Simulation summary

According to r²SCAN, monoclinic C₂NS₃Zr₆ in C2/m has a volume of the unit cell (Z = 2) of 371.3 Å³ and a volume per atom of 15.47 Å³.
At the r²SCAN level, Mo3GaB3 in Imm2 shows a volume of the unit cell (14 atoms) of 159.7 Å³ and a volume per atom of 11.41 Å³.
According to GGA-PBEsol, rhombohedral Au₆Ba₂GaZn in R3̄m has a volume of the unit cell (hexagonal axes, 30 atoms) of 708.8 Å³ and a volume per atom of 23.63 Å³.
According to r2SCAN+D4, HfPo in P4/nmm has a volume of the unit cell of 111.2 Å³, a number of formula units Z of 2 and a volume per atom of 27.79 Å³.
According to rev-vdW-DF2, hexagonal FPW in P6̄m2 has a volume of the unit cell (6 atoms) of 89.96 Å³.
At the HSE12 level, tetragonal NiPt₅Ti in P4/mmm shows a volume of the unit cell (Z = 1) of 109.1 Å³ and a volume per atom of 15.59 Å³.
At the SevenNet-l3i5+D3(BJ) (machine-learned potential) level, monoclinic F₂O₆SeTeTl₂ in Pm shows a volume of the unit cell of 202.4 Å³ and a number of formula units Z of 1.
According to LDA, tetragonal CuSnZr₂ in P4/mmm has a volume of the unit cell (4 atoms) of 73.98 Å³.
According to HSE06+D3, monoclinic Bi₂SeTe₂ in C2/m has a volume of the unit cell (Z = 2) of 326.0 Å³ and a volume per atom of 32.60 Å³.
At the LDA level, MoV in Pm-3m shows a volume of the unit cell (Z = 1) of 27.33 Å³.
According to rVV10, orthorhombic AlB₃N₄ in Imm2 has a volume of the unit cell (Z = 2) of 165.0 Å³.
According to r²SCAN, tetragonal PtSiTh in I4₁md has a volume of the unit cell of 256.2 Å³ and a number of atoms in the cell of 12.
At the r2SCAN+rVV10 level, trigonal GaO₃Si in P3̄1m shows a volume of the unit cell of 113.5 Å³ and a number of atoms in the cell of 10.
According to GGA-PBEsol, hexagonal NbO₂F (niobium dioxyfluoride) in P6̄m2 has a volume of the unit cell (Z = 3) of 195.4 Å³.
According to WC, rhombohedral GaIn₃O₈Zn₂ in R3̄m has a volume of the unit cell (hexagonal axes) of 518.1 Å³, a number of formula units Z of 3 and a volume per atom of 12.33 Å³.
According to r²SCAN, cubic BiDy₄Ni₄Sb₃ in P4̄3m has a volume of the unit cell (Z = 1) of 258.4 Å³.
At the r²SCAN level, tetragonal IrLaOsP₂ in P4/nmm shows a volume of the unit cell of 170.1 Å³, a number of atoms in the cell of 10 and a volume per atom of 17.01 Å³.
At the MACE-MPA-0 (machine-learned potential) level, tetragonal BaO₂SSi in P4/mmm shows a volume of the unit cell of 75.34 Å³ and a number of formula units Z of 1.
At the PET-OMat-S (machine-learned potential) level, tetragonal BaCaMo₂O₈ in I4̄ shows a volume of the unit cell of 371.2 Å³ and a number of formula units Z of 2.
At the PET-MAD-S 1.6 (machine-learned potential) level, MgTaCu2 in Pmmm shows a volume of the unit cell (Z = 1) of 58.92 Å³.
At the EAM (force field) level, rhombohedral Au₃Pt₂ in R3̄m shows a volume of the unit cell (hexagonal axes) of 261.4 Å³, a number of formula units Z of 3 and a volume per atom of 17.43 Å³.
According to r²SCAN, rutile copper(II) fluoride in P4₂/mnm (remark: not the ground state) has a volume of the unit cell (Z = 2) of 66.87 Å³ and a volume per atom of 11.14 Å³.
According to GGA-PBE, tetragonal CaO₃Os in I4/mcm has a volume of the unit cell (20 atoms) of 240.9 Å³.
At the r²SCAN level, La2ZnSi3 in P-6m2 shows a volume of the unit cell (Z = 1) of 131.7 Å³.
According to GGA-PBE, HfZrO₄ (HZO) in P4̄m2 has a volume of the unit cell of 68.32 Å³ and a number of atoms in the cell of 6.
According to r²SCAN, MgAl2O4 in P21/m has a volume of the unit cell (28 atoms) of 263.2 Å³ and a volume per atom of 9.400 Å³.
At the GGA-PBEsol level, tetragonal Au₈Sc₂TiZr in I4/mmm shows a volume of the unit cell of 422.1 Å³ and a number of atoms in the cell of 24.
At the HSE06+D3 level, trigonal InSbSe₃ in P3m1 shows a volume of the unit cell of 133.1 Å³ and a number of formula units Z of 1.
According to PBE0, orthorhombic F₄O₄Th₃ in Cmmm has a volume of the unit cell of 413.6 Å³ and a number of formula units Z of 2.
According to r2SCAN+rVV10, orthorhombic B₂BaSe₆ in Cmce has a volume of the unit cell (Z = 4) of 892.8 Å³ and a volume per atom of 24.80 Å³.
At the r²SCAN level, monoclinic As₈Cd₃Ge₂Pb₂Zn in C2 shows a volume of the unit cell of 858.2 Å³, a number of formula units Z of 2 and a volume per atom of 26.82 Å³.
At the MS-B86bl level, Sc4Pd2Al in R-3m shows a volume of the unit cell (hexagonal axes) of 428.7 Å³ and a number of atoms in the cell of 21.